Simulation summary

Co3Sn2Se2 in R-3m, Pb substituting for Sn (8-fold site), 1 in 8 by PBEsol+DMFT → max. long-lived d moment (PM state) 0.255 μ_B, largest instantaneous d-shell magnetic moment 1.396 μ_B
SrNbO3 in I4/mcm by PBEsol+DMFT → max. long-lived d moment (PM state) 0.163 μ_B, largest instantaneous d-shell magnetic moment 1.494 μ_B, quasiparticle mass enhancement 1/Z 1.227
V3SSe5 in Cm, on the lattice of Mo3SSe5 by PBEsol+DMFT → max. long-lived d moment (PM state) 0.565 μ_B, largest instantaneous d-shell magnetic moment 1.864 μ_B, quasiparticle mass enhancement 1/Z 1.568
Fe5GeTa4 in P4/mmm, #123 by PBEsol+DMFT → max. long-lived d moment (PM state) 0.955 μ_B, largest instantaneous d-shell magnetic moment 1.898 μ_B, quasiparticle mass enhancement 1/Z 2.320
B2 CoSi, uniaxial [001] strain of -0.5% by PBEsol+DMFT → max. long-lived d moment (PM state) 0.255 μ_B, largest instantaneous d-shell magnetic moment 1.312 μ_B, quasiparticle mass enhancement 1/Z 1.451
OsPdP in F-43m by PBEsol+DMFT → max. long-lived d moment (PM state) 0.000 μ_B, largest instantaneous d-shell magnetic moment 0.811 μ_B, quasiparticle mass enhancement 1/Z 1.007
AgPt5Rh3 in Fmm2, #42 by PBEsol+DMFT → max. long-lived d moment (PM state) 0.332 μ_B, largest instantaneous d-shell magnetic moment 1.309 μ_B, quasiparticle mass enhancement 1/Z 1.169
Br12CrCs4Ge in R-3m, #166, uniaxial [0001] strain of +3% by PBEsol+DMFT → max. long-lived d moment (PM state) 3.021 μ_B, largest instantaneous d-shell magnetic moment 3.274 μ_B
Al4CoCu2Pt in P4mm, #99 by PBEsol+DMFT → max. long-lived d moment (PM state) 0.295 μ_B, largest instantaneous d-shell magnetic moment 1.334 μ_B, quasiparticle mass enhancement 1/Z 1.385
TiZn3 in P63/mmc by PBEsol+DMFT → max. long-lived d moment (PM state) 0.230 μ_B, largest instantaneous d-shell magnetic moment 1.808 μ_B, quasiparticle mass enhancement 1/Z 1.208
CrCu2Se4Si in Pmn21, #31 by PBEsol+DMFT → max. long-lived d moment (PM state) 4.365 μ_B, largest instantaneous d-shell magnetic moment 4.444 μ_B
Pt2Pd3Ni3 in Pmmm by PBEsol+DMFT → max. long-lived d moment (PM state) 0.529 μ_B, largest instantaneous d-shell magnetic moment 1.069 μ_B, quasiparticle mass enhancement 1/Z 1.836
Fe6Pd in C2/m, #12 by PBEsol+DMFT → max. long-lived d moment (PM state) 2.110 μ_B, largest instantaneous d-shell magnetic moment 2.520 μ_B
full-Heusler AlCo2Mn, Al-site Cd (CdAl), substitution level 1/8 by PBEsol+DMFT → max. long-lived d moment (PM state) 3.320 μ_B, largest instantaneous d-shell magnetic moment 3.526 μ_B
WMo3P6Sb2 in Cm by PBEsol+DMFT → max. long-lived d moment (PM state) 0.113 μ_B, largest instantaneous d-shell magnetic moment 1.712 μ_B, quasiparticle mass enhancement 1/Z 1.064
CoCr2Ir2Ni in Pm, #6, superlattice with 1/1 periodicity by PBEsol+DMFT → max. long-lived d moment (PM state) 0.312 μ_B, largest instantaneous d-shell magnetic moment 2.058 μ_B, quasiparticle mass enhancement 1/Z 1.374
Co4Ag5Cu3 in P3m1 by PBEsol+DMFT → max. long-lived d moment (PM state) 1.222 μ_B, largest instantaneous d-shell magnetic moment 1.731 μ_B
Co3MnPd in Imm2, #44 by PBEsol+DMFT → max. long-lived d moment (PM state) 1.789 μ_B, largest instantaneous d-shell magnetic moment 2.665 μ_B, quasiparticle mass enhancement 1/Z 2.417
Co5InS8 in C2/m, #12 by PBEsol+DMFT → max. long-lived d moment (PM state) 0.146 μ_B, largest instantaneous d-shell magnetic moment 1.338 μ_B, quasiparticle mass enhancement 1/Z 1.224
BaMnO4Pb in I4mm, #107 by PBEsol+DMFT → max. long-lived d moment (PM state) 2.928 μ_B, largest instantaneous d-shell magnetic moment 3.129 μ_B
Co2CuNi in P3m1, #156 by PBEsol+DMFT → max. long-lived d moment (PM state) 0.777 μ_B, largest instantaneous d-shell magnetic moment 1.598 μ_B, quasiparticle mass enhancement 1/Z 2.133
(110) CrCs4Te4 surface in I-42m, #121, 5.3 Å thick film by PBEsol+DMFT → max. long-lived d moment (PM state) 2.702 μ_B, largest instantaneous d-shell magnetic moment 3.073 μ_B
AlB2-type B2Cr in P6/mmm, #191 by PBEsol+DMFT → max. long-lived d moment (PM state) 1.038 μ_B, largest instantaneous d-shell magnetic moment 2.139 μ_B
Co2VSi3 in P-4m2 by PBEsol+DMFT → max. long-lived d moment (PM state) 0.245 μ_B, largest instantaneous d-shell magnetic moment 1.848 μ_B, quasiparticle mass enhancement 1/Z 1.226